{"compound": "cadmium diarsenide", "space_group": "Pna21", "method": "r2SCAN+rVV10", "unit cell volume [Å³]": 324.6, "number of formula units Z": 4}
{"compound": "alpha-manganese(III) oxide", "space_group": "Pbca", "method": "SCAN", "unit cell volume (80 atoms) [Å³]": 827.2}
{"compound": "CaSeO4", "space_group": "I41/a", "method": "GGA-PBEsol", "unit cell volume [Å³]": 296.1, "number of formula units Z": 4}
{"compound": "Ti3Au2C2", "space_group": "P-3m1", "method": "r²SCAN", "unit cell volume (7 atoms) [Å³]": 94.08}
{"compound": "CuPt3O8", "space_group": "R-3m", "method": "r2SCAN+U+rVV10", "unit cell volume (hexagonal axes, 36 atoms) [Å³]": 415.1}
{"compound": "AcBr2I", "space_group": "Cmcm", "method": "MACE-MPA-0 (machine-learned potential)", "unit cell volume (16 atoms) [Å³]": 566.9}
{"compound": "NaMgSb", "space_group": "P4/nmm", "method": "r²SCAN", "unit cell volume [Å³]": 164.4, "number of formula units Z": 2}
{"compound": "TaRu2Al3", "space_group": "P4mm", "method": "GGA-PBEsol", "unit cell volume (Z = 1) [Å³]": 85.73}
{"compound": "iridium", "method": "r²SCAN", "unit cell volume (4 atoms) [Å³]": 57.22}
{"compound": "ZnSiN2", "space_group": "R3m", "method": "GGA-PBEsol", "unit cell volume (hexagonal axes, Z = 3) [Å³]": 125.1}
{"compound": "Tl2Sn3Se6", "space_group": "C2/m", "method": "r2SCAN+rVV10", "unit cell volume (22 atoms) [Å³]": 624.8}
{"compound": "KLiTe", "space_group": "P4/nmm", "method": "r2SCAN+rVV10", "unit cell volume [Å³]": 176.6, "number of formula units Z": 2, "volume per atom [Å³]": 29.43}